rhombohedral GaBAsSb (space group #160) was studied in r2SCAN, where its formation energy equals -0.02 eV atom⁻¹.
orthorhombic LiSnI3 (space group #44) was studied in r2SCAN+rVV10, where its formation energy equals -0.83 eV atom⁻¹.
rhombohedral Li2Dy3Mg4Ge5 (space group #166) was studied in r2SCAN, where its formation energy equals -0.55 eV atom⁻¹.
tetragonal Ca2BeN2 (space group #139) was studied in HSE06, where its formation energy equals -0.97 eV atom⁻¹.
Within r2SCAN, Mg2(CO3)I2 (space group P321) is found to have a formation energy of -1.75 eV atom⁻¹.
In experiments on Fe(OH)3 (phase not stated), the formation enthalpy is -823 kJ/mol (298 K, precipitate). monoclinic FeO(OH)·H2O (space group #4) was studied in r2SCAN+U+rVV10, where its formation energy equals -1.28 eV atom⁻¹.
Within PBEsol, hexagonal W2CSi (space group #187) is found to have a formation energy of -0.06 eV atom⁻¹.
hexagonal Cs2ZrI6 (space group #186) was studied in r2SCAN+rVV10, where its formation energy equals -1.46 eV atom⁻¹.
Within r2SCAN+rVV10, La2Si4CN6 (space group Pnma) is found to have a formation energy of -1.42 eV atom⁻¹.
Co2AsO3(AsO4) (space group R3) (no spin) was studied in r2SCAN+U, where its formation energy equals -1.25 eV atom⁻¹.
Within r2SCAN+D4, monoclinic Bi(TeO3)F (space group #4) is found to have a formation energy of -1.55 eV atom⁻¹.
tetragonal Tl3BaInI6 (space group #107) was studied in r2SCAN+rVV10, where its formation energy equals -1.02 eV atom⁻¹.
Within PW91, tetragonal GaAl2AsSb2 (space group #119) is found to have a formation energy of -0.28 eV atom⁻¹.
monoclinic NaGaH3 (space group #14) was studied in r2SCAN, where its formation energy equals -0.18 eV atom⁻¹.
AgYTe2 (space group R3m) was studied in r2SCAN+D3, where its formation energy equals -1.07 eV atom⁻¹.
Within r2SCAN+rVV10, cubic K2AgPBr6 (space group #225) is found to have a formation energy of -0.98 eV atom⁻¹.
tetragonal Ta4PtSi (space group #125) was studied in PBE, where its formation energy equals -0.52 eV atom⁻¹.
Within r2SCAN, H-phase Ti2AlN is found to have a formation energy of -1.30 eV atom⁻¹.
Within HSE06, cubic Mg3BeS4 (space group #215) is found to have a formation energy of -1.42 eV atom⁻¹.
Within HSE06, orthorhombic NaYBeS3 (space group #63) is found to have a formation energy of -1.67 eV atom⁻¹.
Within vdW-DF, a sheet of WMoO6 (space group Pm) (1 layer) is found to have a formation energy of -2.13 eV atom⁻¹.
monoclinic KBeSbF6 (space group #4) was studied in r2SCAN, where its formation energy equals -2.95 eV atom⁻¹.
In experiments on AgSbTe2 (Fm-3m), the formation enthalpy is -44.5 kJ/mol (298 K, EMF). Within HSE06, AgSbTe2 (space group R-3m) is found to have a formation energy of -0.11 eV atom⁻¹.
Within r2SCAN+rVV10, cubic K4CuCl3 (space group #221) is found to have a formation energy of -1.51 eV atom⁻¹.
Within r2SCAN, tetragonal NiThN2 (space group #123) is found to have a formation energy of -1.06 eV atom⁻¹.
Within SCAN, orthorhombic TiTa (space group #65) (remark: doubtful: it includes the strain energy of another functional's geometry) is found to have a formation energy of 0.06 eV atom⁻¹.
tetragonal NaPdPS4 (space group #140) was studied in r2SCAN, where its formation energy equals -0.68 eV atom⁻¹.
rhombohedral CSi3 (space group #160) was studied in r2SCAN, where its formation energy equals 0.27 eV atom⁻¹.
cubic Co2GaAl (space group #225) was studied in r2SCAN, where its formation energy equals -0.36 eV atom⁻¹.
Within PBE, cubic Lu2RhZn (space group #225) is found to have a formation energy of -0.61 eV atom⁻¹.
In experiments on LuIr (Pm-3m), the formation enthalpy is -171 kJ/mol (298 K, high temperature calorimetry). Within LAK, B2 LuIr (space group Pm-3m) is found to have a formation energy of -1.10 eV atom⁻¹.
Within PBEsol, monoclinic CdZn3O4 (space group #8) is found to have a formation energy of -1.34 eV atom⁻¹.